According to r²SCAN, Ta5Nb6Au (Immm) has a calculated band gap with spin-orbit coupling of 0.00 eV. At the r²SCAN level, Pd3CuAu12 (P4/mmm) shows an interband ε2 (0.5 eV) of 24, an interband ε2 (0.75 eV) of 12, an interband ε2 (1 eV) of 11, an interband ε2 (1.25 eV) of 14, an interband ε2 (1.5 eV) of 14 and an interband ε2 (2 eV) of 11. At the LDA level, AuSi4Sb2 (C2/m, no. 12) (-2% biaxial strain in the (001) plane) shows a density of states within about 0.2 eV of the Fermi level of 0.298 states/eV per atom, an energy relative to the unstrained cell of 9.356 meV/atom and a mean in-plane stress, positive in tension of -3.739 GPa. According to GGA-PBEsol, Mg2NiAl (P63/mmc, no. 194) (-0.75% uniaxial strain along [1-100]) has a density of states within about 0.2 eV of the Fermi level of 0.343 states/eV per atom, an energy relative to the unstrained cell of 0.294 meV/atom and a uniaxial stress, positive in tension of -0.795 GPa. According to r2SCAN+rVV10, Pd16S7(110) [I-43m]/RbTbSe2(10-14) [R-3m] has a shortest distance across of 2.46 Å. At the r2SCAN with HSE06 band edges level, a F dopant on an O site in ScAlCO (P63mc, no. 186) (in the growth that favours it most) (remark: further charges may be stable) shows a formation energy with Fermi level at valence band top (charge +1) of -1.03 eV and a formation energy with Fermi level at valence band top (charge 0) of 1.12 eV. According to r2SCAN+rVV10, Tl2PtAs2S6 (P-3, no. 147) has an energy above hull of 11 meV/atom, a cohesive energy of 3.57 eV/atom, a density of 6.10 g/cm³ and a formation energy with spin-orbit coupling of -0.321 eV/atom. At the r2SCAN+rVV10 and r2SCAN level, Al2Si4O10(O2) (P-1, no. 2) shows an electron Frohlich coupling of 6.71, a hole Frohlich coupling of 16.9 and a mean longitudinal polar phonon of 96 meV. According to r2SCAN+U, In2CrPuO8 (Cmmm, no. 65) has a sizes of spin moments (with spin-orbit coupling, Cr) of 1.73 μB, a sizes of spin moments (with spin-orbit coupling, Pu) of 2.17 μB and a net spin moment (with spin-orbit coupling) of 3.90 μB per formula unit. At the r2SCAN + spin-orbit coupling level, electrons in TaN (I41md) (remark: The undoped crystal's own electrons and holes change the coefficient by 10 μV/K or more up to 10¹⁸ per cm³ at 600 K and up to 10¹⁹ at 900 K, and the second set's often at heavier doping and lower temperature too. Those values, of which some even have their sign reversed, hang on the gap, and on giving electrons and holes the same relaxation time. r2SCAN usually makes a gap too narrow. HSE06 gives these bands a gap of 0.75 eV) shows a Seebeck coefficient at 300 K (doping 1e+18 per cm³) of -524 μV/K, a Seebeck coefficient at 300 K (doping 1e+19 per cm³) of -328 μV/K, a Seebeck coefficient at 300 K (doping 1e+20 per cm³) of -154 μV/K and a Seebeck coefficient at 300 K (doping 1e+21 per cm³) of -67 μV/K. According to HSE, In3AlP2As2 (Amm2, no. 38) has a lowest optical phonon at the zone centre (negative if imaginary) of 49.17 cm⁻¹. At the r2SCAN+rVV10 level, ErAgP2Se6 (P-31c, no. 163) (remark: 4f levels left out) shows a gap slope with pressure of -71.9 meV/GPa, a calculated gap slope with log volume of 1.70 eV, a calculated least direct gap slope with log volume of 1.14 eV and a hydrostatic bulk modulus of 23.7 GPa.